α-neodymium metaborate, at 300 K | r2SCAN meta-GGA | frequency below which heat is carried in 100 nm grains (50%): 107 cm-1 | frequency below which heat is carried in 100 nm grains (90%): 639 cm-1
cesium uranyl chloride (space group C2/m, #12), at 300 K | r²SCAN+rVV10 | frequency below which heat is carried in 100 nm grains (50%): 29 cm-1 | frequency below which heat is carried in 100 nm grains (90%): 246 cm-1
Ni1 O8 S2 Sr1 (space group R-3, #148), at 300 K | r²SCAN+U | frequency below which heat is carried in 100 nm grains (50%): 85 cm-1 | frequency below which heat is carried in 100 nm grains (90%): 209 cm-1
tetragonal spinel manganese orthotitanate, at 300 K | r²SCAN+U | frequency below which heat is carried in 100 nm grains (50%): 66 cm-1 | frequency below which heat is carried in 100 nm grains (90%): 168 cm-1
As1 F1 Mg1 Sr1 (space group P4/nmm, #129), at 300 K | r2SCAN meta-GGA | frequency below which heat is carried in 100 nm grains (50%): 90 cm-1 | frequency below which heat is carried in 100 nm grains (90%): 258 cm-1
iridium trifluoride (space group Fd-3m, #227), at 300 K | r2SCAN meta-GGA | frequency below which heat is carried in 100 nm grains (50%): 64 cm-1 | frequency below which heat is carried in 100 nm grains (90%): 212 cm-1
B1 Cr1 Mg1 O4 (space group Pnma, #62), at 600 K | r²SCAN+U | frequency below which heat is carried in 100 nm grains (50%): 146 cm-1 | frequency below which heat is carried in 100 nm grains (90%): 308 cm-1
F6 In1 Mo1 Zn1 (space group P312, #149), at 300 K | r²SCAN+U | frequency below which heat is carried in 100 nm grains (50%): 72 cm-1 | frequency below which heat is carried in 100 nm grains (90%): 208 cm-1